DFT results

| Compound | Space group | Theory | Remark | Result |
|---|---|---|---|---|
| Sn6In3Rh7 | P-31m | r²SCAN | - | magnetic moment 0.00 μB/formula unit |
| MnMoGe | Pnma | r²SCAN | - | net moment per formula unit 0.00 μB |
| MoLiN2 | P6_3/mmc | r²SCAN | the magnetic order is undecided | total magnetic moment per formula unit 0.30 μ_B |
| SnFe2U2 | P4/mbm | r²SCAN | - | total magnetic moment per formula unit 1.18 μ_B |
| cubic perovskite MnLaO3 | - | DFT-LDA | - | magnetic moment 3.53 μB/formula unit |
| AsSeCl | P2_1/c | r2SCAN+rVV10 | - | magnetic moment per formula unit 0.00 μB |
| AgCsBr2 | Cmcm | r²SCAN | - | net magnetisation 0.00 μB per formula unit |
| Os2W7Hf | P4/mmm | r²SCAN | - | total magnetic moment 0.00 μB per formula unit |
| Co2Ta3B4 | C2/m | GGA-PBE | - | net magnetisation 0.00 μB per formula unit |
| Cu8PbSi3Se12 | P1 | r2SCANh | - | net moment per formula unit 0.00 μB |
| PbMgBa | P4/nmm | r²SCAN | - | magnetic moment 0.00 μB/formula unit |
| Fe4Pd3Ni | C2/m | r2SCAN+rVV10 | - | magnetic moment per formula unit 13.87 μB |
| Be5Te3Se2 | I-4m2 | r²SCAN | - | magnetic moment 0.00 μB per formula unit |
| BaSe2 | C2/c | r2SCANh | - | magnetic moment per formula unit 0.00 μB |
| Pt7Sc2Eu2Si2 | Pbam | PBE+U | another spin order may be lower | magnetic moment per formula unit 14.16 μB |
| CuCd2MgO4 | P3m1 | DFT-LDA | - | net moment per formula unit 0.00 μB |
| Zn5Pd6Mn | Cmmm | r²SCAN | - | total magnetic moment 0.00 μB/formula unit |
| GdAgAu | Pnma | r²SCAN | - | total magnetic moment 0.00 μB/formula unit |
| Zr4PdCa23O32 | Cmmm | r2SCAN0 | the magnetic order is undecided | total magnetic moment 2.00 μB per formula unit |
| MnCrSi4 | C222 | r²SCAN | the magnetic order is undecided | total magnetic moment 1.00 μB/formula unit |
| BiCaO2Br | Cmcm | r2SCAN+rVV10 | - | total magnetic moment per formula unit 0.00 μB |
| ZnCsSiTe3 | C2/m | GGA-PBEsol | - | total spin moment 0.00 μB per formula unit |
| Fe2SrSiO5 | P2_12_12_1 | r2SCAN+U | - | net magnetic moment 0.00 μB/formula unit |
| Mg2Ti3 | R-3m | WC | another spin order may be lower | magnetic moment per formula unit 2.06 μB |